LaB2C2 in P4/mbm; DFT-PBE; unit cell volume 116.3 Å³; number of formula units Z 2; volume per atom 11.63 Å³
NiHg in R-3m; DFT-r2SCAN; unit cell volume (hexagonal axes) 95.70 Å³; number of formula units Z 3
FePt2Cu in P4/mmm; DFT-r2SCAN; unit cell volume (4 atoms) 54.72 Å³
ScW2Si2 in P4/mbm; DFT-r2SCAN; unit cell volume (10 atoms) 152.7 Å³; volume per atom 15.27 Å³
Cs2HgSe2 in Pbam; DFT-PBE; unit cell volume (Z = 2) 436.9 Å³; volume per atom 43.69 Å³
Li3Ge2 in P4/mbm; PET-OMat-S (machine-learned potential); unit cell volume 169.7 Å³; number of atoms in the cell 10; volume per atom 16.97 Å³
Sr2DyMoO6 in P21/c; DFT-HSE06; unit cell volume (20 atoms) 276.6 Å³
CsYNi4As4 in P4/mmm; DFT-r2SCAN; unit cell volume (10 atoms) 194.0 Å³; volume per atom 19.40 Å³
La3Rh2PtIn3 in P-62m; DFT-r2SCAN; unit cell volume (Z = 1) 211.3 Å³; volume per atom 23.48 Å³
BaPb3Co5Mn3F24 in P1; DFT-HSE06; unit cell volume (36 atoms) 549.7 Å³; volume per atom 15.27 Å³
Sr3(BO3)P in P63/mmc; DFT-r2SCAN; unit cell volume (16 atoms) 305.6 Å³; volume per atom 19.10 Å³
Tl2NbO3F in I4mm; DFT-PBEsol; unit cell volume (Z = 2) 231.7 Å³; volume per atom 16.55 Å³